DFT results

We ran r2SCAN+rVV10 on cubic V3Ge(100) covered by body-centered cubic Na(100) and found that its ideal work of separation (W_sep) is 1.32 J/m2, its shortest distance across the interface is 2.97 Å and its contact potential difference Φ(film) − Φ(substrate) is -1.55 eV.
When orthorhombic AgMg2La3 in No. 65 is calculated with r2SCAN, the mean net atomic charge of La from Bader analysis is 0.86 e, the mean net atomic charge of Mg from Bader analysis is -0.51 e and the mean net atomic charge of Ag from Bader analysis is -1.54 e.
When tetragonal PtNi3 in No. 139 is calculated with r2SCAN, the spectral reflectance R(λ) at 450 nm is 69 %, the spectral reflectance R(λ) at 550 nm is 69 %, the spectral reflectance R(λ) at 633 nm is 70 % and the spectral reflectance R(λ) at 650 nm is 70 %.
When tetragonal Pt2Rh4Y2B in No. 139 is calculated with r2SCAN, the Vzz(Y) is 1.02 ×10²¹ V/m², the electric field gradient asymmetry η at the yttrium nucleus is 0.00, the Vzz(B) is 0.16 ×10²¹ V/m² and the electric field gradient asymmetry η at the boron nucleus is 0.00.
When triclinic C10H8CdClN3O2 in No. 2 is calculated with r2SCAN+rVV10, the bulk elastic modulus is 12 GPa.
When hexagonal Sn3Ir2RhY3 in No. 189 is calculated with r2SCAN, the ρλ along the worst axis is 31.7 ×10⁻¹⁶ Ω m².
When spinel cadmium indium selenide is calculated with r2SCAN+rVV10, the modulus of rigidity is 19 GPa and the Young's modulus E is 51 GPa.
We ran r2SCAN on rhombohedral SnZnTl2F6 in No. 148 and found that its ΔEf is -2.22 eV/atom.
When the (100) surface of ScHfN2 in P4/mmm (ending in half a plane of HfN over ScN) is calculated with r2SCAN, the surface energy γ is 2.39 J/m2.
We ran optB88-vdW on Pd3Sb4 in C2/m (at 7.5 GPa) and found that its calculated VBM–CBM gap is 0.00 eV.
When CoP in Cmc21 is calculated with r2SCAN, the spectral reflectance R(λ) at 450 nm is 47 %, the spectral reflectance R(λ) at 550 nm is 50 %, the spectral reflectance R(λ) at 633 nm is 52 % and the spectral reflectance R(λ) at 650 nm is 52 %.
When conduction-band electrons in orthorhombic Cu2C3N3H3I2 in No. 36 is calculated with r2SCAN + SOC (remark: The undoped crystal's own electrons and holes change the coefficient by 10 μV/K or more up to 10¹⁹ per cm³ at 900 K, and the second set's often at heavier doping and lower temperature too. Those values, of which some even have their sign reversed, hang on the gap, and on giving electrons and holes the same relaxation time. r2SCAN usually makes a gap too narrow. HSE06 gives these bands a gap of 2.00 eV), the (PF/τ)_max (300 K) is 6.9 ×10¹⁰ W/(m K² s), the (PF/τ)_max (600 K) is 9.4 ×10¹⁰ W/(m K² s) and the (PF/τ)_max (900 K) is 9.4 ×10¹⁰ W/(m K² s).
We ran r2SCAN-L on a neutral O-site vacancy (2-fold site) in triclinic AuMgSe2O6 in No. 2 (calculated in a cell of 30 atoms) (remark: doubtful: the average over energy may be far from the value at the Fermi level itself, and can even change the other way) and found that its electronic DOS in a window of about ±0.4 eV centered on the Fermi energy is 0.173 states/eV per atom.
We ran r2SCAN on monoclinic IrCa2Li2O6 in No. 12 and found that its convex hull distance ΔE_hull is 89 meV/atom, its cohesive energy is 4.91 eV/atom, its ρ_calc is 4.53 g cm⁻³ and its formation energy E_f calculated with spin–orbit coupling (SOC) is -2.054 eV/atom.
When trigonal NbAgTeO6 in No. 163 is calculated with r2SCAN, the Vzz(Te) is 1.01 ×10²¹ V/m², the electric field gradient asymmetry η at the tellurium nucleus is 0.00, the Vzz(O) is 8.81 ×10²¹ V/m², the electric field gradient asymmetry η at the oxygen nucleus is 0.40, the unsigned quadrupole coupling constant (QCC) of O is 5.46 MHz and the max. NQR freq. (O) is 1.59 MHz.
When monoclinic Co2Sm2Si2B in No. 12 is calculated with r2SCAN (remark: 4f moments left out), the net magnetic moment μ is 0.00 μ_B/atom.